{"compound": "AuSc", "space_group": "P21/m, No. 11", "method": "r2SCAN", "cell volume [Å³]": 79.60, "number of atoms in the cell": 4, "volume per atom [Å³]": 19.90}
{"compound": "Al7Ir", "space_group": "Pmmm, No. 47", "method": "HSE12s", "volume of the conventional unit cell (8 atoms) [Å³]": 121.4}
{"compound": "ordered LiTa0.5Nb0.5O3", "space_group": "R-3, No. 148", "method": "PW91", "cell volume V (hexagonal axes) [Å³]": 327.5, "number of atoms in the cell": 30, "volume per atom [Å³]": 10.92}
{"compound": "InNbO6W", "space_group": "Imma, No. 74", "method": "r2SCAN", "unit cell volume (Z = 4) [Å³]": 560.5}
{"compound": "ScYAl2N4", "space_group": "P4mm", "method": "SevenNet-l3i5+D3(BJ) (machine-learned potential)", "unit cell volume (8 atoms) [Å³]": 87.50}
{"compound": "Ga3Hf3Nb2", "space_group": "P63/mcm, No. 193", "method": "r2SCAN", "conventional cell volume [Å³]": 293.8, "number of formula units Z": 2, "volume per atom [Å³]": 18.36}
{"compound": "CoH6Rb3", "space_group": "Fm-3m, No. 225", "method": "PBEsol", "unit cell volume (Z = 4) [Å³]": 596.8, "volume per atom [Å³]": 14.92}
{"compound": "CaCdSe2", "space_group": "P-4m2, No. 115", "method": "r²SCAN+rVV10", "unit-cell volume (4 atoms) [Å³]": 126.1, "volume per atom [Å³]": 31.53}
{"compound": "BN3Sn4", "space_group": "Pm-3m, No. 221", "method": "PBEsol", "conventional cell volume [Å³]": 110.4, "number of formula units Z": 1}
{"compound": "TlBr4", "space_group": "C2/m", "method": "r²SCAN+rVV10", "cell volume (20 atoms) [Å³]": 755.4}
{"compound": "Ag3V", "space_group": "I4/mmm, No. 139", "method": "r2SCAN", "remark": "not the ground state", "volume of the unit cell (8 atoms) [Å³]": 136.9}
{"compound": "Cu2O4Ta", "space_group": "P-1, No. 2", "method": "r²SCAN+rVV10", "volume of the unit cell (Z = 4) [Å³]": 362.9}
{"compound": "AlCu3Pt2TaTi", "space_group": "Pmm2, No. 25", "method": "EAM (force field)", "remark": "doubtful: it relaxed to a cell whose proportions differ from the given one's by over 8%", "unit cell volume (Z = 1) [Å³]": 113.4}
{"compound": "Fe5Ni", "space_group": "P4/mmm", "method": "r2SCAN", "remark": "not the ground state", "conventional cell volume [Å³]": 70.46, "number of formula units Z": 1}
{"compound": "MnCo2Ge", "space_group": "Fm-3m", "method": "PBEsol", "unit cell volume [Å³]": 180.6, "number of formula units Z": 4}
{"compound": "Ag3As2FeO8", "space_group": "C2/m, No. 12", "method": "r²SCAN+U", "conventional cell volume (28 atoms) [Å³]": 359.0, "volume per atom [Å³]": 12.82}
{"compound": "O′3-Na3Ni2O6Sb", "method": "r²SCAN+U", "cell volume (24 atoms) [Å³]": 259.7}
{"compound": "CdCu2GeTe4", "space_group": "Fmm2, No. 42", "method": "MACE-MPA-0 (machine-learned potential)", "cell volume V (Z = 4) [Å³]": 955.6}
{"compound": "Cl3CsLi2", "space_group": "Immm, No. 71", "method": "r2SCAN", "unit cell volume (12 atoms) [Å³]": 291.9, "volume per atom [Å³]": 24.32}
{"compound": "BeTe2Zn", "space_group": "Pm, No. 6", "method": "PET-MAD-S 1.6+D3(BJ) (machine-learned potential)", "unit cell volume (16 atoms) [Å³]": 401.0}
{"compound": "TaMo", "space_group": "R-3m", "method": "r2SCAN", "unit cell volume (hexagonal axes) [Å³]": 401.2, "number of formula units Z": 12, "volume per atom [Å³]": 16.72}
{"compound": "CoTe", "space_group": "F-43m, No. 216", "method": "r²SCAN+rVV10", "unit cell volume [Å³]": 205.8, "number of formula units Z": 4, "volume per atom [Å³]": 25.72}
{"compound": "Cr2Fe10Ho", "space_group": "Immm, No. 71", "method": "PBE", "volume of the unit cell (Z = 2) [Å³]": 326.8, "volume per atom [Å³]": 12.57}
{"compound": "FH5K3Sc", "space_group": "P1, No. 1", "method": "r²SCAN+rVV10", "unit cell volume (Z = 1) [Å³]": 175.5}